Computed values

crystal & space group & case & functional & remark & result \\
\hline
hexagonal LaCuZn$_4$ & #187 & - & r²SCAN & - & states at the Fermi level 0.41 per eV per atom \\
rhombohedral BeZnSeTe & #160 & +4.5% strain along [1$\bar{1}$00], no Poisson relaxation & r2SCAN+D3(BJ) & - & calculated smallest direct gap 1.625 eV \\
GdRhTe & P63mc & - & r²SCAN & - & formation energy -1.11 eV per atom \\
tetragonal Cd$_5$ZnO$_6$ & #115 & - & r2SCAN+D3(BJ) & - & formation energy -1.13 eV per atom \\
monoclinic KV$_2$AsO$_8$ & #12 & - & r2SCAN + SOC & - & valence spin splitting 0.00 meV; valence spin splitting coefficient α 0.00 eV Å; conduction spin splitting 0.00 meV; conduction spin splitting coefficient α 0.00 eV Å \\
trigonal Ta$_5$NbC$_6$ & #164 & Mo-for-Nb substitution, 1 of 4 replaced & r²SCAN & - & density of states within about 0.4 eV of the Fermi level 0.295 states/eV per atom \\
orthorhombic Ba$_3$SiO (121) surface & #62 & - & r²SCAN & perhaps lowered by a distortion & surface energy 0.49 J/m² \\
rhombohedral V$_3$Cr$_3$Sn$_2$ & #155 & superlattice period 1 + 1 & SevenNet-0 (machine-learned potential) & - & elastic Debye temperature 278.4 K \\
orthorhombic CaLa$_2$Zn$_8$ & #71 & - & r²SCAN & - & density 6.07 g/cm³ \\
orthorhombic YbIn$_2$Se$_4$ & #66 & - & r2SCAN + SOC & The undoped crystal's own electrons and holes change the coefficient by 10 μV/K or more up to 10²¹ per cm³ at 300 K, up to 10²¹ at 600 K and up to 10²¹ at 900 K, and the second set's often at heavier doping and lower temperature too. Those values, of which some even have their sign reversed, hang on the overlap, and on giving electrons and holes the same relaxation time. r2SCAN can close a real gap. HSE06 gives these bands a gap of 0.88 eV; The holes are so heavy that they may hop rather than move in bands, which the calculation assumes & undoped conductivity over relaxation time (c, 300 K) 9.7 ×10¹⁸ per Ω m s; undoped conductivity over relaxation time (c, 600 K) 14 ×10¹⁸ per Ω m s; undoped conductivity over relaxation time (c, 900 K) 16 ×10¹⁸ per Ω m s \\
cubic perovskite SrNbO3 & Pm-3m & neutral Nb vacancy, Nb-rich & r²SCAN & - & formation energy 1.31 eV \\
monoclinic Bi$_7$Ta$_3$O$_{18}$ & #12 & - & r2SCAN + SOC & - & valence spin splitting 0.00 meV; valence spin splitting coefficient α 0.00 eV Å; conduction spin splitting 0.00 meV; conduction spin splitting coefficient α 0.00 eV Å \\
TaB2 on CdS(10-10) & - & - & r2SCAN with HSE06 band edges & this method failed a lab check: a barrier's change between two contacts on one III–V crystal; this method failed a lab check: a barrier's change between two nitrides or other such compounds on Si or Ge & electron barrier -0.17 eV; hole barrier 2.34 eV \\
α-Mg$_3$Sb$_2$(0001)/orthorhombic Sr$_2$Nb$_2$O$_7$(010) junction & - & - & r2SCAN+rVV10 with HSE06 band edges & - & valence offset (film less substrate) 4.02 eV; conduction offset (film less substrate) 0.481 eV \\
monoclinic NaZnSbS$_3$ & #11 & - & r2SCAN+rVV10 & - & mean Bader basin volume (Na) 10.1 Å³; mean Bader basin volume (Zn) 13.5 Å³; mean Bader basin volume (Sb) 23.3 Å³; mean Bader basin volume (S) 32.3 Å³ \\
monoclinic TlErP$_2$Se$_6$ & #4 & - & r2SCAN and r2SCAN+rVV10 & - & electronic permittivity 7.55; ionic permittivity 4.98; refractive index 2.75; birefringence 0.051; reflectance below the gap 0.218; electronic polarisability 42.0 Å³ per formula unit \\